First-principles data

According to r²SCAN, HfPd6Al5 in Immm has an abs. cross section per particle volume (small sphere in water, 400–700 nm) of 23 μm²/μm³ and an abs. cross section per particle volume (small sphere in water, 700–1350 nm) of 6.1 μm²/μm³.
At the r²SCAN level, Zr3Ni2IrZn3 in P-62m shows an abs. cross section per particle volume (small sphere in water, 400–700 nm) of 12 μm²/μm³ and an abs. cross section per particle volume (small sphere in water, 700–1350 nm) of 7.3 μm²/μm³.
At the r²SCAN level, MgCu2In2 in P-3m1 shows an abs. cross section per particle volume (small sphere in water, 400–700 nm) of 7.0 μm²/μm³ and an abs. cross section per particle volume (small sphere in water, 700–1350 nm) of 6.1 μm²/μm³.
According to r²SCAN, mohite (dicopper tin trisulfide) has an abs. cross section per particle volume (small sphere in water, 400–700 nm) of 9.6 μm²/μm³ and an abs. cross section per particle volume (small sphere in water, 700–1350 nm) of 5.1 μm²/μm³.
At the r²SCAN level, Pd4Sn in Fdd2 shows an abs. cross section per particle volume (small sphere in water, 400–700 nm) of 20 μm²/μm³ and an abs. cross section per particle volume (small sphere in water, 700–1350 nm) of 5.3 μm²/μm³.
At the r²SCAN level, TiPH in P-6m2 shows an abs. cross section per particle volume (small sphere in water, 400–700 nm) of 14 μm²/μm³ and an abs. cross section per particle volume (small sphere in water, 700–1350 nm) of 2.4 μm²/μm³.
At the r²SCAN level, C15 LaRh2 shows an abs. cross section per particle volume (small sphere in water, 400–700 nm) of 13 μm²/μm³ and an abs. cross section per particle volume (small sphere in water, 700–1350 nm) of 3.1 μm²/μm³.
According to r²SCAN, Nb4C3As in P63/mmc has an abs. cross section per particle volume (small sphere in water, 400–700 nm) of 13 μm²/μm³ and an abs. cross section per particle volume (small sphere in water, 700–1350 nm) of 3.2 μm²/μm³.
At the r²SCAN level, TaW in P4/nmm shows an abs. cross section per particle volume (small sphere in water, 400–700 nm) of 12 μm²/μm³ and an abs. cross section per particle volume (small sphere in water, 700–1350 nm) of 5.1 μm²/μm³.
According to r²SCAN, Ta2Cr3Ge in R-3m has an abs. cross section per particle volume (small sphere in water, 400–700 nm) of 11 μm²/μm³ and an abs. cross section per particle volume (small sphere in water, 700–1350 nm) of 3.4 μm²/μm³.
According to r²SCAN, CaAuInGa in C2/m has an abs. cross section per particle volume (small sphere in water, 400–700 nm) of 13 μm²/μm³ and an abs. cross section per particle volume (small sphere in water, 700–1350 nm) of 5.6 μm²/μm³.
At the r²SCAN level, Sc4Ir2In5 in P2/m shows an abs. cross section per particle volume (small sphere in water, 400–700 nm) of 18 μm²/μm³ and an abs. cross section per particle volume (small sphere in water, 700–1350 nm) of 4.9 μm²/μm³.
According to r²SCAN, ScHfRh in P4/nmm has an abs. cross section per particle volume (small sphere in water, 400–700 nm) of 16 μm²/μm³ and an abs. cross section per particle volume (small sphere in water, 700–1350 nm) of 5.9 μm²/μm³.
According to r²SCAN, La2Ni3 in Cmce has an abs. cross section per particle volume (small sphere in water, 400–700 nm) of 13 μm²/μm³ and an abs. cross section per particle volume (small sphere in water, 700–1350 nm) of 4.1 μm²/μm³.
At the r²SCAN level, HfZr2TiN in P4/mmm shows an abs. cross section per particle volume (small sphere in water, 400–700 nm) of 16 μm²/μm³ and an abs. cross section per particle volume (small sphere in water, 700–1350 nm) of 5.5 μm²/μm³.
According to r²SCAN, Y5SeS5 in C2/m has an abs. cross section per particle volume (small sphere in water, 400–700 nm) of 19 μm²/μm³ and an abs. cross section per particle volume (small sphere in water, 700–1350 nm) of 28 μm²/μm³.
At the r²SCAN+rVV10 level, Ca6LaTe8 in Fm-3m shows an abs. cross section per particle volume (small sphere in water, 400–700 nm) of 2.3 μm²/μm³ and an abs. cross section per particle volume (small sphere in water, 700–1350 nm) of 3.8 μm²/μm³.
According to r²SCAN, Y2NiZn2 in C2/m has an abs. cross section per particle volume (small sphere in water, 400–700 nm) of 23 μm²/μm³ and an abs. cross section per particle volume (small sphere in water, 700–1350 nm) of 5.3 μm²/μm³.
According to r²SCAN, YbRu2Si2 in I4/mmm has an abs. cross section per particle volume (small sphere in water, 400–700 nm) of 19 μm²/μm³ and an abs. cross section per particle volume (small sphere in water, 700–1350 nm) of 7.6 μm²/μm³.
According to r²SCAN, SrNiZn2 in Cmcm has an abs. cross section per particle volume (small sphere in water, 400–700 nm) of 26 μm²/μm³ and an abs. cross section per particle volume (small sphere in water, 700–1350 nm) of 6.5 μm²/μm³.
At the r²SCAN level, MoAs4 in C2/c shows an abs. cross section per particle volume (small sphere in water, 400–700 nm) of 6.5 μm²/μm³ and an abs. cross section per particle volume (small sphere in water, 700–1350 nm) of 2.4 μm²/μm³.
According to r²SCAN, CrB-type strontium monosilicide in Cmcm has an abs. cross section per particle volume (small sphere in water, 400–700 nm) of 10 μm²/μm³ and an abs. cross section per particle volume (small sphere in water, 700–1350 nm) of 6.8 μm²/μm³.
According to r²SCAN, Ba2Zn4Sn3Ge in P-4m2 has an abs. cross section per particle volume (small sphere in water, 400–700 nm) of 12 μm²/μm³ and an abs. cross section per particle volume (small sphere in water, 700–1350 nm) of 6.4 μm²/μm³.
According to r²SCAN, Ca2Pd6Sb3 in P-62m has an abs. cross section per particle volume (small sphere in water, 400–700 nm) of 20 μm²/μm³ and an abs. cross section per particle volume (small sphere in water, 700–1350 nm) of 5.5 μm²/μm³.